{"compound": "RbKTl2O2", "space_group": "No. 8", "system": "at 300 K", "method": "r²SCAN", "phonon thermal conductivity in the a direction inside one 100 nm grain [W m⁻¹ K⁻¹]": 0.58, "lattice thermal conductivity κL of an individual 100 nm crystallite along the b axis [W m⁻¹ K⁻¹]": 2.2, "κL ∥ c (within one 100 nm grain) [W m⁻¹ K⁻¹]": 1.0}
{"compound": "BaSeO3 (barium selenite)", "space_group": "No. 11", "system": "at 300 K", "method": "r²SCAN", "phonon thermal conductivity in the a direction inside one 100 nm grain [W m⁻¹ K⁻¹]": 1.8, "lattice thermal conductivity κL of an individual 100 nm crystallite along the b axis [W m⁻¹ K⁻¹]": 1.6, "κL ∥ c (within one 100 nm grain) [W m⁻¹ K⁻¹]": 1.3}
{"compound": "BiAl2Se4", "space_group": "P4/nnc", "system": "at 600 K", "method": "r2SCAN+rVV10", "phonon thermal conductivity in the a direction inside one 100 nm grain [W m⁻¹ K⁻¹]": 0.84, "lattice thermal conductivity κL of an individual 100 nm crystallite along the b axis [W m⁻¹ K⁻¹]": 0.84, "κL ∥ c (within one 100 nm grain) [W m⁻¹ K⁻¹]": 1.9}
{"compound": "Ba2Cu2NiF12", "space_group": "No. 2", "system": "at 300 K", "method": "r2SCAN+U", "phonon thermal conductivity in the a direction inside one 100 nm grain [W m⁻¹ K⁻¹]": 1.7, "lattice thermal conductivity κL of an individual 100 nm crystallite along the b axis [W m⁻¹ K⁻¹]": 1.6, "κL ∥ c (within one 100 nm grain) [W m⁻¹ K⁻¹]": 1.3}
{"compound": "Na2PdSe2", "space_group": "No. 36", "system": "at 300 K", "method": "r²SCAN", "phonon thermal conductivity in the a direction inside one 100 nm grain [W m⁻¹ K⁻¹]": 2.9, "lattice thermal conductivity κL of an individual 100 nm crystallite along the b axis [W m⁻¹ K⁻¹]": 0.65, "κL ∥ c (within one 100 nm grain) [W m⁻¹ K⁻¹]": 0.53}
{"compound": "LaNbO4", "space_group": "I41/a", "system": "at 300 K", "method": "r²SCAN", "phonon thermal conductivity in the a direction inside one 100 nm grain [W m⁻¹ K⁻¹]": 2.8, "lattice thermal conductivity κL of an individual 100 nm crystallite along the b axis [W m⁻¹ K⁻¹]": 2.8, "κL ∥ c (within one 100 nm grain) [W m⁻¹ K⁻¹]": 2.3}
{"compound": "ZnSiAs2 (zinc silicon arsenide)", "space_group": "No. 160", "system": "at 300 K", "method": "r²SCAN", "remark": "metallic, and in good metals electrons carry most of the heat; the lattice part leaves out scattering by electrons, so may be too high", "phonon thermal conductivity in the a direction inside one 100 nm grain [W m⁻¹ K⁻¹]": 9.4, "lattice thermal conductivity κL of an individual 100 nm crystallite along the b axis [W m⁻¹ K⁻¹]": 9.4, "κL ∥ c (within one 100 nm grain) [W m⁻¹ K⁻¹]": 4.9}
{"compound": "MgTi2O2(PO4)2", "space_group": "No. 14", "system": "at 300 K", "method": "r²SCAN", "phonon thermal conductivity in the a direction inside one 100 nm grain [W m⁻¹ K⁻¹]": 4.3, "lattice thermal conductivity κL of an individual 100 nm crystallite along the b axis [W m⁻¹ K⁻¹]": 4.0, "κL ∥ c (within one 100 nm grain) [W m⁻¹ K⁻¹]": 4.1}
{"compound": "RhTeCl", "space_group": "No. 12", "system": "at 300 K", "method": "r2SCAN+rVV10", "phonon thermal conductivity in the a direction inside one 100 nm grain [W m⁻¹ K⁻¹]": 2.0, "lattice thermal conductivity κL of an individual 100 nm crystallite along the b axis [W m⁻¹ K⁻¹]": 11, "κL ∥ c (within one 100 nm grain) [W m⁻¹ K⁻¹]": 6.1}
{"compound": "BaSrZnS3", "space_group": "No. 62", "system": "at 600 K", "method": "r2SCAN+rVV10", "phonon thermal conductivity in the a direction inside one 100 nm grain [W m⁻¹ K⁻¹]": 1.0, "lattice thermal conductivity κL of an individual 100 nm crystallite along the b axis [W m⁻¹ K⁻¹]": 1.4, "κL ∥ c (within one 100 nm grain) [W m⁻¹ K⁻¹]": 0.88}
{"compound": "BeSe (beryllium selenide)", "space_group": "No. 136", "system": "at 600 K", "method": "r²SCAN", "phonon thermal conductivity in the a direction inside one 100 nm grain [W m⁻¹ K⁻¹]": 9.1, "lattice thermal conductivity κL of an individual 100 nm crystallite along the b axis [W m⁻¹ K⁻¹]": 9.1, "κL ∥ c (within one 100 nm grain) [W m⁻¹ K⁻¹]": 16}
{"compound": "PdSi4P4", "space_group": "No. 1", "system": "at 600 K", "method": "r²SCAN", "phonon thermal conductivity in the a direction inside one 100 nm grain [W m⁻¹ K⁻¹]": 3.0, "lattice thermal conductivity κL of an individual 100 nm crystallite along the b axis [W m⁻¹ K⁻¹]": 3.1, "κL ∥ c (within one 100 nm grain) [W m⁻¹ K⁻¹]": 3.6}